Computed values

NbMnRuSi [F-43m] / DFT-r2SCAN / conventional cell volume 212.6 Å³ / number of atoms in the cell 16 / volume per atom 13.29 Å³
RaSiN2 [I-42d] / r2SCAN+D4 / conventional cell volume (16 atoms) 240.5 Å³ / volume per atom 15.03 Å³
MoVS2Se2 [P-6m2] / PBE+D3(BJ) / conventional cell volume 107.8 Å³ / number of atoms in the cell 6
RbK2NaBr4 [P2/m] / rev-vdW-DF2 / conventional cell volume 283.1 Å³ / number of atoms in the cell 8
Mo6Fe7Co4C5 [C2/m] / DFT-PBE / conventional cell volume 469.9 Å³ / number of formula units Z 2
CuAl8 [I4/mmm] / HSE12s / conventional cell volume 283.4 Å³ / number of formula units Z 2
TcBe3 [P63/mmc] / DFT-r2SCAN / conventional cell volume 76.24 Å³ / number of formula units Z 2
InP / DFT-PBEsol / conventional cell volume 203.0 Å³ / number of atoms in the cell 8 / volume per atom 25.38 Å³
Ti4C3N [Cmmm] / r2SCAN+SOC / conventional cell volume 159.2 Å³ / number of formula units Z 2
Ne [Fm-3m] / HSE06+D3 (remark: doubtful: two programs disagree under rVV10) / conventional cell volume (4 atoms) 72.22 Å³
K2TcOCl5 [Pnma] / r2SCAN+rVV10 / conventional cell volume 851.4 Å³ / number of formula units Z 4
K2TiTeSe2 [Cmcm] / r2SCAN+rVV10 / conventional cell volume 738.2 Å³ / number of formula units Z 4
Pb3SnTe4 [P4/mmm] / DFT (LDA) / conventional cell volume (Z = 1) 254.0 Å³ / volume per atom 31.75 Å³
BaGa2SiIn [Fmm2] / DFT-PBEsol / conventional cell volume (Z = 4) 463.6 Å³
PbSnS2 [Amm2] / rVV10 / conventional cell volume (8 atoms) 208.8 Å³ / volume per atom 26.10 Å³
Sc2C [P-3m1] / DFT-r2SCAN / conventional cell volume 54.13 Å³ / number of formula units Z 1 / volume per atom 18.04 Å³
Sc2RuPt [Fm-3m] / DFT-PBEsol / conventional cell volume 262.8 Å³ / number of formula units Z 4
Y4AsPSe3 [P-6m2] / PET-MAD-S 1.6 (machine-learned potential) / conventional cell volume (9 atoms) 249.7 Å³ / volume per atom 27.74 Å³
PtSe [P42/mmc] / r2SCAN+rVV10 / conventional cell volume 85.76 Å³ / number of atoms in the cell 4
Nb3SeS3 [P21/m] / DFT-r2SCAN / conventional cell volume 279.2 Å³ / number of atoms in the cell 14
C2H7I3N2O2 [P21/c] / r2SCAN+rVV10 / conventional cell volume (Z = 4) 994.6 Å³
Ti2HfCN2 [Imm2] / PET-OMAD-S (machine-learned potential) / conventional cell volume (Z = 2) 123.4 Å³
MgYAu4Zn2 [R-3m] / MACE-MPA-0 (machine-learned potential) / conventional cell volume (hexagonal axes, 24 atoms) 449.6 Å³
MoNi2 [P6/mmm] / PET-OMat-S (machine-learned potential) / conventional cell volume 36.86 Å³ / number of atoms in the cell 3